Simulation summary

According to LDA, zircon-type lutetium vanadate has a unit-cell volume of 292.5 Å³ and a number of formula units Z of 4.

According to HSE06, monoclinic YLuLi2O4 [P21, No. 4] has a unit-cell volume of 201.1 Å³ and a number of atoms in the cell of 16.

At the LDA level, tetragonal Sn2GaIn [P4/mmm, No. 123] (remark: doubtful: it relaxed to a cell whose proportions differ from the given one's by over 8%) shows a unit-cell volume of 93.31 Å³ and a number of formula units Z of 1.

At the LDA level, B1 barium monoselenide shows a unit-cell volume of 273.7 Å³ and a number of atoms in the cell of 8.

According to r²SCAN, Sc2InAl2N5 [R3m] has a unit-cell volume (hexagonal axes) of 311.7 Å³ and a number of atoms in the cell of 30.

According to PBE, Ca3BiI3 [Pm-3m] has a unit-cell volume of 267.3 Å³, a number of atoms in the cell of 7 and a volume per atom of 38.18 Å³.

At the r²SCAN level, tetragonal Cu12WMg3 [P4/mmm, No. 123] shows a unit-cell volume (16 atoms) of 207.4 Å³.

At the r²SCAN level, Rb24La7YSb16O48 [P-3m1] shows a unit-cell volume (Z = 1) of 2045 Å³.